Calculated properties

HSE06 hybrid DFT gives the (001) facet of Zn₆AuPt₂ [C2/m] (15.7-Å-thick slab) a theoretical energy gap of 0.00 eV.

r2SCAN meta-GGA gives LiCu3AlSbO6 [P312] a theoretical energy gap of 1.43 eV.

HSE06 hybrid DFT gives Cu₂EuCa₂O₄Cl₂ [I4/mmm] a theoretical energy gap of 0.00 eV.

HSE06 hybrid DFT predicts that a random alloy of GdYTi₂O₇ [Fd3̄m] has a theoretical energy gap of 4.47 eV.

HISS gives BiUTe [P4/nmm] (biaxial ε∥ = +1%, (001) plane) a theoretical energy gap of 0.00 eV.

GW (G0W0 from r2SCAN) predicts that In₂Te₅(I) [Cc] has a theoretical energy gap of 1.36 eV.

HSE06 hybrid DFT gives KRbGeS₃ [C2/m] a theoretical energy gap of 3.30 eV.

HSE06 hybrid DFT gives Mn₂Ba₃O₈ [R3̄m] a theoretical energy gap of 3.50 eV.

HSE06 hybrid DFT predicts that Li2SnTe3 [Imm2] has a theoretical energy gap of 1.15 eV.

HSE06 hybrid DFT gives SrMgCl4 [I41/a] a theoretical energy gap of 6.70 eV.

SCAN+rVV10 predicts that Bi₂ZnK₄ [R3̄m] has a theoretical energy gap of 0.68 eV.

HISS predicts that La₄C₃ [I4̄3d] has a theoretical energy gap of 0.93 eV.